Calculated properties

| Compound | Symmetry | Method | Result |
|---|---|---|---|
| orthorhombic Rh5NiHf6 | Immm | r2SCAN | unscreened Drude plasma energy 4.62 eV; minimum unscreened ħω_p over polarizations 3.80 eV; ħω of the lowest plasmon 12.37 eV; Q_LSP (−ε′/ε″) at 633 nm 0.45; opaque-surface solar absorptance α_sol 39 %; visible light transmittance of a 10 nm film 45 % |
| PdAu3Al2 | C2/m | r2SCAN | unscreened Drude plasma energy 5.97 eV; minimum unscreened ħω_p over polarizations 5.20 eV; Q_LSP (−ε′/ε″) at 633 nm 0.90; opaque-surface solar absorptance α_sol 28 %; visible light transmittance of a 10 nm film 31 %; hyperbolic spectral bandwidth Δ(ħω) 0.00 eV |
| tetragonal InRh8 | I4/mmm | r2SCAN | unscreened Drude plasma energy 4.57 eV; minimum unscreened ħω_p over polarizations 4.45 eV; ħω of the lowest plasmon 21.93 eV; Q_LSP (−ε′/ε″) at 633 nm 0.77; opaque-surface solar absorptance α_sol 22 %; visible light transmittance of a 10 nm film 13 % |
| La3Ge2Si4 | C2/m | r2SCAN | unscreened Drude plasma energy 4.93 eV; minimum unscreened ħω_p over polarizations 3.45 eV; ħω of the lowest plasmon 13.78 eV; Q_LSP (−ε′/ε″) at 633 nm 0.54; opaque-surface solar absorptance α_sol 37 %; visible light transmittance of a 10 nm film 29 % |